Simulation summary

| crystal | space group | method | result |
|---|---|---|---|
| calcium copper silicide (Ca₂CuSi) | R3m, No. 160 | r2SCAN+rVV10 | μ_0M_s 0.026 T; spin polarisation at the Fermi level 0.0 % |
| CoRhNbO6 | P42nm | r2SCAN+U | μ_0M_s 0.13 T; spin polarisation at the Fermi level -100 % |
| MgIr₃(SO₄)₆ | R3, No. 146 | r2SCAN | μ_0M_s 0.027 T; spin polarisation at the Fermi level -97 % |
| rubidium actinium cobalt oxide (RbAc₂CoO₅) | P4/mbm, No. 127 | r2SCAN+U | μ_0M_s 0.16 T |